{"compound": "O8Ru3Ti", "space_group": "Immm", "method": "r2SCAN", "elastic shear modulus [GPa]": 102, "elastic modulus (E) [GPa]": 269}
{"compound": "Au2BaZn", "space_group": "R-3m", "method": "r2SCAN", "elastic shear modulus [GPa]": 22.4, "elastic modulus (E) [GPa]": 59.4, "Poisson's ratio": 0.33, "crystallographic density D_x [g/cm3]": 9.75, "bulk modulus of elasticity [GPa]": 56.2, "universal anisotropy factor A_U": 0.24}
{"compound": "Mg2Pt9Ti", "space_group": "P4/mmm", "method": "r2SCAN", "elastic shear modulus [GPa]": 98.9, "elastic modulus (E) [GPa]": 258, "Poisson's ratio": 0.31, "crystallographic density D_x [g/cm3]": 17, "bulk modulus of elasticity [GPa]": 222, "universal anisotropy factor A_U": 0.35}
{"compound": "B2GaO6Sc", "space_group": "R-3", "method": "r2SCAN", "elastic shear modulus [GPa]": 100, "elastic modulus (E) [GPa]": 257, "Poisson's ratio": 0.28, "crystallographic density D_x [g/cm3]": 4.16, "bulk modulus of elasticity [GPa]": 188, "universal anisotropy factor A_U": 0.66}
{"compound": "TlC3H2S", "space_group": "P-1", "method": "r2SCAN", "elastic shear modulus [GPa]": 7.8, "elastic modulus (E) [GPa]": 20.3, "Poisson's ratio": 0.31, "crystallographic density D_x [g/cm3]": 4.39, "bulk modulus of elasticity [GPa]": 16.6, "universal anisotropy factor A_U": 2.5}
{"compound": "P2S6Te", "space_group": "R3", "method": "r²SCAN+rVV10", "elastic shear modulus [GPa]": 10.9, "elastic modulus (E) [GPa]": 28.1, "Poisson's ratio": 0.28, "crystallographic density D_x [g/cm3]": 2.98, "bulk modulus of elasticity [GPa]": 18.9, "universal anisotropy factor A_U": 3.1}
{"compound": "Ni17O4(AsO6)2(AsO4)4", "space_group": "P2/m", "method": "r²SCAN+U", "elastic shear modulus [GPa]": 79, "elastic modulus (E) [GPa]": 203}
{"compound": "AsFeO", "space_group": "P21/c", "method": "r2SCAN", "elastic shear modulus [GPa]": 43.5, "elastic modulus (E) [GPa]": 114, "Poisson's ratio": 0.31, "crystallographic density D_x [g/cm3]": 6.15, "bulk modulus of elasticity [GPa]": 96.8, "universal anisotropy factor A_U": 0.96}
{"compound": "HgPtS2", "space_group": "P21/c", "method": "r2SCAN", "elastic shear modulus [GPa]": 23, "elastic modulus (E) [GPa]": 61}
{"compound": "Mo3S6Se2Ta", "space_group": "Pmm2", "method": "r²SCAN+rVV10", "elastic shear modulus [GPa]": 35.8, "elastic modulus (E) [GPa]": 88.7, "Poisson's ratio": 0.24, "crystallographic density D_x [g/cm3]": 5.97, "bulk modulus of elasticity [GPa]": 42.8, "universal anisotropy factor A_U": 5.7}
{"compound": "C15 Ni2Zr", "method": "r2SCAN", "elastic shear modulus [GPa]": 82, "elastic modulus (E) [GPa]": 214}
{"compound": "NaLi4Sc6Cr3O6(CO3)10", "space_group": "P-3", "method": "r2SCAN", "elastic shear modulus [GPa]": 38, "elastic modulus (E) [GPa]": 97}